Crystal, Space group, Theory, Plasma energy in r2SCAN [eV], Resistivity at 300 K of a square wire 8 nm wide in r2SCAN [μΩ cm], Phonon-limited resistivity at 77 K by Ziman's formula in r2SCAN [μΩ cm], Drude lifetime of the electrons at 300 K in r2SCAN [fs], Rise of the phonon-limited resistivity with temperature at 300 K in r2SCAN [% per K], Ratio of the highest to the lowest resistivity by direction
V8InC4 (vanadium indium carbide), "C2/m, monoclinic", r²SCAN, 2.26, 72.5, 8.62, 10.0, 0.416, 2.25